Within HSE06 + SOC, BeP2 (C2/c) is found to have a undoped conductivity over relaxation time (900 K) of 0.00094 ×10¹⁸ per Ω m s. Within r²SCAN + SOC, RuAsP (Pmn21) (remark: The undoped crystal's own electrons and holes change the coefficient by 10 μV/K or more up to 10¹⁹ per cm³ at 600 K and up to 10²⁰ at 900 K, and the second set's often at heavier doping and lower temperature too. Those values hang on the gap, and on giving electrons and holes the same relaxation time. r2SCAN usually makes a gap too narrow. HSE06 gives these bands a gap of 0.95 eV) is found to have a undoped conductivity over relaxation time (a, 300 K) of 0.00024 ×10¹⁸ per Ω m s, a undoped conductivity over relaxation time (a, 600 K) of 0.075 ×10¹⁸ per Ω m s, a undoped conductivity over relaxation time (a, 900 K) of 0.73 ×10¹⁸ per Ω m s, a undoped conductivity over relaxation time (b, 300 K) of 0.00021 ×10¹⁸ per Ω m s, a undoped conductivity over relaxation time (b, 600 K) of 0.068 ×10¹⁸ per Ω m s and a undoped conductivity over relaxation time (b, 900 K) of 0.68 ×10¹⁸ per Ω m s. Within r²SCAN + SOC, rhombohedral BaBiO3 (remark: The undoped crystal's own electrons and holes change the coefficient by 10 μV/K or more up to 10¹⁸ per cm³ at 300 K, up to 10²⁰ at 600 K and up to 10²⁰ at 900 K, and the second set's often at heavier doping and lower temperature too. Those values, of which some even have their sign reversed, hang on the gap, and on giving electrons and holes the same relaxation time. r2SCAN usually makes a gap too narrow. HSE06 gives these bands a gap of 0.67 eV) is found to have a undoped conductivity over relaxation time (300 K) of 0.027 ×10¹⁸ per Ω m s, a undoped conductivity over relaxation time (600 K) of 1.1 ×10¹⁸ per Ω m s and a undoped conductivity over relaxation time (900 K) of 4.3 ×10¹⁸ per Ω m s. Within HSE06 + SOC, HgZnTe2 (Cm) is found to have a undoped conductivity over relaxation time (600 K) of 0.0021 ×10¹⁸ per Ω m s and a undoped conductivity over relaxation time (900 K) of 0.041 ×10¹⁸ per Ω m s.